compound & space group & theory & (1/ρ)(dρ/dT) of the phonon-limited resistivity at 300 K in r2SCAN with any SOC correction [% per K] \\
\hline
Au$_{4}$Ba$_{3}$Sn$_{4}$ & Immm, no. 71 & Ziman's formula (on r2SCAN's electron-phonon coupling, with PBEsol's spin-orbit correction) & 0.339 \\
GaSn$_{3}$Zr$_{5}$ & P6$_{3}$/mcm, no. 193 & Ziman's formula (on r2SCAN's electron-phonon coupling, with PBEsol's spin-orbit correction) & 0.358 \\